First-principles data

Calculations on BaTaS3 in P63/mmc with vdW-DF-cx yield a unit cell volume (10 atoms) of 225.8 Å³. Calculations on TlInP2Se6 in P-1 with BEEF-vdW yield a conventional cell volume of 609.8 Å³, a number of formula units Z of 2 and a volume per atom of 30.49 Å³. Calculations on MgZnAg4Si2S8 in Amm2 with GGA-PBEsol yield a cell volume (32 atoms) of 660.2 Å³. With GGA-PBEsol, we obtain for VPd7 in I4/mmm a volume of the unit cell (Z = 2) of 228.3 Å³ and a volume per atom of 14.27 Å³. With PET-OMat-S (machine-learned potential), we obtain for MgCoFe2B in P4/mmm a volume of the unit cell (5 atoms) of 58.52 Å³. With r2SCAN-L, we obtain for MgYSn2 in P4/mmm a unit cell volume of 98.17 Å³, a number of atoms in the cell of 4 and a volume per atom of 24.54 Å³. Calculations on ScGaN2 in P3m1 with GGA-PBE yield a unit cell volume of 105.3 Å³, a number of atoms in the cell of 8 and a volume per atom of 13.16 Å³. Calculations on MgZnO2 in P4/nmm with GGA-PBEsol yield a conventional cell volume (8 atoms) of 76.47 Å³ and a volume per atom of 9.558 Å³. Calculations on Pt3PdSi4 in Pm with LDA yield a unit-cell volume of 117.0 Å³, a number of atoms in the cell of 8 and a volume per atom of 14.63 Å³. Calculations on Mg8Hg23TcSe32 in P-42m with r2SCAN+rVV10 yield a unit cell volume of 1804 Å³ and a number of atoms in the cell of 64. Calculations on Zr4Rh4SbAs3 in P-43m with r²SCAN yield a unit cell volume of 230.9 Å³ and a number of formula units Z of 1. With r²SCAN, we obtain for CaFeAgAs2 in P21/c a cell volume V (20 atoms) of 421.0 Å³ and a volume per atom of 21.05 Å³.